Calculated properties

crystal & space group & functional & result \\
\hline
ScRhGe & P4/nmm & DFT (r2SCAN) & energy above hull 102 meV/atom; cohesive energy 5.40 eV/atom; states at Fermi level 0.42 per eV per atom; unenhanced Sommerfeld coefficient 3.00 mJ/(mol K²); density 7.03 g/cm³ \\
rhombohedral ScMgPd$_4$Ga$_2$ & R$\bar{3}$m, no. 166 & DFT (r2SCAN) & energy above hull 7 meV/atom; cohesive energy 4.27 eV/atom; states at Fermi level 0.34 per eV per atom; unenhanced Sommerfeld coefficient 6.32 mJ/(mol K²); density 8.54 g/cm³ \\
Ag4Au3Zn4 & Imm2 & DFT (r2SCAN) & energy above hull 41 meV/atom; cohesive energy 2.62 eV/atom; states at Fermi level 0.24 per eV per atom; unenhanced Sommerfeld coefficient 6.4 mJ/(mol K²); density 11.87 g/cm³; formation energy with spin-orbit coupling -0.115 eV/atom \\
hexagonal PdAl$_6$Si$_2$ & P$\bar{6}$2m, no. 189 & DFT (r2SCAN) & energy above hull 92 meV/atom; cohesive energy 4.02 eV/atom; states at Fermi level 0.25 per eV per atom; unenhanced Sommerfeld coefficient 5.31 mJ/(mol K²); density 3.74 g/cm³ \\
Y3Rh2Ge2 & Pbcm & DFT (r2SCAN) & energy above hull 7 meV/atom; cohesive energy 5.43 eV/atom; states at Fermi level 0.58 per eV per atom; unenhanced Sommerfeld coefficient 9.59 mJ/(mol K²); density 7.13 g/cm³ \\
Ni4Pd5Ag & P4/mmm & DFT (r2SCAN) & energy above hull 48 meV/atom; cohesive energy 4.18 eV/atom; states at Fermi level 1.09 per eV per atom; unenhanced Sommerfeld coefficient 25.7 mJ/(mol K²); density 10.73 g/cm³ \\
cubic Ru$_2$TaIn & Fm$\bar{3}$m, no. 225 & DFT (r2SCAN) & energy above hull 0.0 meV/atom; cohesive energy 6.17 eV/atom; states at Fermi level 0.04 per eV per atom; unenhanced Sommerfeld coefficient 0.40 mJ/(mol K²); density 13.04 g/cm³; formation energy with spin-orbit coupling -0.436 eV/atom \\
monoclinic Y$_3$CuGe$_3$ & C2/m, no. 12 & DFT (r2SCAN) & energy above hull 32 meV/atom; cohesive energy 4.84 eV/atom; states at Fermi level 0.34 per eV per atom; unenhanced Sommerfeld coefficient 5.53 mJ/(mol K²); density 6.21 g/cm³ \\
rhombohedral Ca$_3$Pd$_8$Pt & R$\bar{3}$m, no. 166 & DFT (r2SCAN) & energy above hull 0.0 meV/atom; cohesive energy 4.34 eV/atom; states at Fermi level 0.68 per eV per atom; unenhanced Sommerfeld coefficient 19.2 mJ/(mol K²); density 8.84 g/cm³; formation energy with spin-orbit coupling -0.607 eV/atom \\
rhombohedral Sr$_2$CaPdPt$_8$ & R$\bar{3}$m, no. 166 & DFT (r2SCAN) & energy above hull 71 meV/atom; cohesive energy 5.34 eV/atom; states at Fermi level 0.64 per eV per atom; unenhanced Sommerfeld coefficient 18.0 mJ/(mol K²); density 13.68 g/cm³; formation energy with spin-orbit coupling -0.711 eV/atom \\
tetragonal Nb$_2$MoCr & P4/mmm, no. 123 & DFT (r2SCAN) & energy above hull 114 meV/atom; cohesive energy 5.46 eV/atom; states at Fermi level 0.79 per eV per atom; unenhanced Sommerfeld coefficient 7.48 mJ/(mol K²); density 8.71 g/cm³ \\
tetragonal HfZr$_4$Zn$_5$ & P4/mmm, no. 123 & DFT (r2SCAN) & energy above hull 6 meV/atom; cohesive energy 3.95 eV/atom; states at Fermi level 0.17 per eV per atom; unenhanced Sommerfeld coefficient 3.9 mJ/(mol K²); density 7.94 g/cm³; formation energy with spin-orbit coupling -0.306 eV/atom \\
YMg2Au2Ga2 & R-3m & DFT (r2SCAN) & energy above hull 63 meV/atom; cohesive energy 3.48 eV/atom; states at Fermi level 0.51 per eV per atom; unenhanced Sommerfeld coefficient 8.47 mJ/(mol K²); density 7.99 g/cm³; formation energy with spin-orbit coupling -0.644 eV/atom \\
monoclinic Ag$_7$V$_{16}$O$_{40}$ & Cm, no. 8 & r2SCAN+U & energy above hull 1 meV/atom; states at Fermi level 0.06 per eV per atom; unenhanced Sommerfeld coefficient 8.2 mJ/(mol K²); density 4.79 g/cm³ \\
tetragonal CaAgGa$_2$Al & I$\bar{4}$m2, no. 119 & DFT (r2SCAN) & energy above hull 0.0 meV/atom; cohesive energy 3.24 eV/atom; states at Fermi level 0.35 per eV per atom; unenhanced Sommerfeld coefficient 4.15 mJ/(mol K²); density 5.25 g/cm³ \\
orthorhombic TiNb$_2$Rh$_3$ & Cmmm, no. 65 & DFT (r2SCAN) & energy above hull 49 meV/atom; cohesive energy 6.20 eV/atom; states at Fermi level 0.73 per eV per atom; unenhanced Sommerfeld coefficient 10.38 mJ/(mol K²); density 9.75 g/cm³ \\
monoclinic Rh$_2$Pd$_4$Pt$_5$ & C2/m, no. 12 & DFT (r2SCAN) & energy above hull 20 meV/atom; cohesive energy 5.08 eV/atom; states at Fermi level 1.13 per eV per atom; unenhanced Sommerfeld coefficient 29.3 mJ/(mol K²); density 16.22 g/cm³; formation energy with spin-orbit coupling -0.017 eV/atom \\
hexagonal Zr$_3$RuRh$_2$Ga$_3$ & P$\bar{6}$2m, no. 189 & DFT (r2SCAN) & energy above hull 13 meV/atom; cohesive energy 5.57 eV/atom; states at Fermi level 0.54 per eV per atom; unenhanced Sommerfeld coefficient 11.52 mJ/(mol K²); density 8.68 g/cm³ \\
orthorhombic Zr$_6$MnFe$_5$ & Immm, no. 71 & DFT (r2SCAN) & energy above hull 116 meV/atom; cohesive energy 5.09 eV/atom; states at Fermi level 0.78 per eV per atom; unenhanced Sommerfeld coefficient 22.1 mJ/(mol K²); density 7.15 g/cm³ \\
Sc2AuSn & P21/m & DFT (r2SCAN) & energy above hull 51 meV/atom; cohesive energy 4.45 eV/atom; states at Fermi level 0.77 per eV per atom; unenhanced Sommerfeld coefficient 7.28 mJ/(mol K²); density 7.64 g/cm³; formation energy with spin-orbit coupling -0.785 eV/atom \\
La3Co2Ga9 & Immm & DFT (r2SCAN) & energy above hull 90 meV/atom; cohesive energy 3.86 eV/atom; states at Fermi level 0.26 per eV per atom; unenhanced Sommerfeld coefficient 8.5 mJ/(mol K²); density 7.24 g/cm³ \\
tetragonal Sr$_2$Pd$_4$Ga$_3$Si & P$\bar{4}$m2, no. 115 & DFT (r2SCAN) & energy above hull 38 meV/atom; cohesive energy 4.05 eV/atom; states at Fermi level 0.46 per eV per atom; unenhanced Sommerfeld coefficient 10.8 mJ/(mol K²); density 7.10 g/cm³ \\
orthorhombic Ag$_8$Ga$_2$Sn & Imm2, no. 44 & DFT (r2SCAN) & energy above hull 50 meV/atom; cohesive energy 2.86 eV/atom; states at Fermi level 0.27 per eV per atom; unenhanced Sommerfeld coefficient 7.0 mJ/(mol K²); density 9.37 g/cm³; formation energy with spin-orbit coupling 0.038 eV/atom \\
rhombohedral Cu$_3$Si$_2$ & R$\bar{3}$m, no. 166 & DFT (r2SCAN) & energy above hull 184 meV/atom; cohesive energy 4.08 eV/atom; states at Fermi level 0.26 per eV per atom; unenhanced Sommerfeld coefficient 3.10 mJ/(mol K²); density 6.72 g/cm³ \\
orthorhombic Sc$_3$SbP & Pmmn, no. 59 & DFT (r2SCAN) & energy above hull 62 meV/atom; cohesive energy 4.78 eV/atom; states at Fermi level 0.55 per eV per atom; unenhanced Sommerfeld coefficient 6.55 mJ/(mol K²); density 4.37 g/cm³; formation energy with spin-orbit coupling -1.180 eV/atom \\
orthorhombic La$_2$FeRhGe$_4$ & Amm2, no. 38 & DFT (r2SCAN) & energy above hull 52 meV/atom; cohesive energy 4.90 eV/atom; states at Fermi level 0.39 per eV per atom; unenhanced Sommerfeld coefficient 7.28 mJ/(mol K²); density 7.39 g/cm³ \\
NaPdH3 & Pm-3m & DFT (r2SCAN) & energy above hull 0.0 meV/atom; cohesive energy 2.74 eV/atom; states at Fermi level 0.12 per eV per atom; unenhanced Sommerfeld coefficient 1.35 mJ/(mol K²); density 4.80 g/cm³ \\
orthorhombic La$_6$BiS$_4$ & Cmcm, no. 63 & r2SCAN+rVV10 & energy above hull 45 meV/atom; cohesive energy 5.66 eV/atom; states at Fermi level 0.67 per eV per atom; unenhanced Sommerfeld coefficient 17.5 mJ/(mol K²); density 6.26 g/cm³; formation energy with spin-orbit coupling -1.999 eV/atom \\
La2Pt3AuSn4 & P-4m2 & DFT (r2SCAN) & energy above hull 12 meV/atom; cohesive energy 5.06 eV/atom; states at Fermi level 0.41 per eV per atom; unenhanced Sommerfeld coefficient 9.6 mJ/(mol K²); density 11.05 g/cm³; formation energy with spin-orbit coupling -0.904 eV/atom \\
tetragonal CeIrPtSi$_2$ & P4/nmm, no. 129 & DFT (r2SCAN) & energy above hull 0.0 meV/atom; cohesive energy 6.41 eV/atom; states at Fermi level 0.44 per eV per atom; unenhanced Sommerfeld coefficient 5.15 mJ/(mol K²); density 11.16 g/cm³; formation energy with spin-orbit coupling -1.179 eV/atom \\
Sr2MgZn7 & P-4m2 & DFT (r2SCAN) & energy above hull 21 meV/atom; cohesive energy 1.78 eV/atom; states at Fermi level 0.51 per eV per atom; unenhanced Sommerfeld coefficient 12.0 mJ/(mol K²); density 5.22 g/cm³ \\
tetragonal Ba$_4$AgGa & P4/mmm, no. 123 & r2SCAN+rVV10 & energy above hull 14 meV/atom; cohesive energy 2.76 eV/atom; states at Fermi level 0.73 per eV per atom; unenhanced Sommerfeld coefficient 10.26 mJ/(mol K²); density 4.69 g/cm³ \\